Task: estimate the DFT-PBEsol result for ScAsS [P3m1].
Answer: unit-cell volume 301.2 Å³ and number of atoms in the cell 15